Calculated properties

EAM (force field) gives WTa2 (space group Cmcm) a conventional cell volume of 206.3 Å³ and a number of formula units Z of 4.
HSE06 predicts that CdGa2O4 (space group P-42m) has a cell volume V (7 atoms) of 99.11 Å³ and a volume per atom of 14.16 Å³.
r2SCAN gives MgMn2Hg2Te5 (space group Cm) a cell volume V (20 atoms) of 673.4 Å³.
CHGNet 0.3.0 (machine-learned potential) gives MoTiCa2O6 (space group P4/mmm) a cell volume V of 125.2 Å³ and a number of atoms in the cell of 10.
HSE06 gives HfZrMo2Si2 (space group Cm) a cell volume of 196.5 Å³ and a number of atoms in the cell of 12.
PBEsol gives InRb2CsCl6 (space group R3) a volume of the conventional unit cell (hexagonal axes) of 1064 Å³ and a number of formula units Z of 3.
PBE gives rock salt HfC a conventional cell volume of 100.4 Å³ and a number of atoms in the cell of 8.
LDA predicts that SnSi4Ge5 (space group I-4) has a conventional cell volume of 434.2 Å³ and a number of formula units Z of 2.
PBEsol gives SnNiIn (space group P42/mmc) a volume of the conventional unit cell of 117.2 Å³, a number of atoms in the cell of 6 and a volume per atom of 19.53 Å³.
LDA predicts that IrTa2 (space group I4/mmm) has a cell volume of 96.77 Å³, a number of atoms in the cell of 6 and a volume per atom of 16.13 Å³.
HSE06+D3 predicts that CuAgF6 (space group R-3) has a volume of the unit cell (hexagonal axes, 24 atoms) of 293.3 Å³ and a volume per atom of 12.22 Å³.
PBEsol predicts that GaCdSc (space group P-6m2) has a unit cell volume (Z = 1) of 57.06 Å³.
GFN1-xTB (tight binding) predicts that Pd (space group I4/mmm) has a volume of the unit cell (2 atoms) of 31.63 Å³ and a volume per atom of 15.82 Å³.
PET-OMat-S (machine-learned potential) predicts that NbFePb2O6 (space group P4/mmm) has a volume of the conventional unit cell (10 atoms) of 133.2 Å³ and a volume per atom of 13.32 Å³.
PET-OMat-S (machine-learned potential) predicts that Pt2Sc2Ge3 (space group Cmcm) has a unit cell volume of 505.6 Å³ and a number of atoms in the cell of 28.
r2SCAN predicts that Ti13Sc10N27 (space group C2/m) has a unit-cell volume of 1093 Å³ and a number of atoms in the cell of 100.
r2SCAN+rVV10 predicts that MnNiO3 (space group Cmcm) has a volume of the conventional unit cell (20 atoms) of 195.2 Å³.
CHGNet 0.3.0 (machine-learned potential) gives RuVO4 (space group Cmmm) (remark: doubtful: it relaxed to a cell whose proportions differ from the given one's by over 8%) a cell volume V (12 atoms) of 127.9 Å³ and a volume per atom of 10.65 Å³.
LDA predicts that AuCuPd2 (space group P3m1) has a cell volume V of 56.26 Å³ and a number of atoms in the cell of 4.
PBEsol predicts that AlGa4Co5 (space group P4/mmm) has a unit cell volume of 114.1 Å³ and a number of formula units Z of 1.
PBE gives Be4FeSi (space group F-43m) a volume of the conventional unit cell of 199.7 Å³, a number of formula units Z of 4 and a volume per atom of 8.320 Å³.
PBEsol predicts that AlGaIn2As3P (space group Cm) has a unit cell volume of 394.0 Å³ and a number of formula units Z of 2.
PBEsol gives SiGe (space group C2/c) a unit cell volume of 340.7 Å³ and a number of formula units Z of 8.
vdW-DF2 gives LaB3O6 (space group C2) a volume of the conventional unit cell (20 atoms) of 228.8 Å³.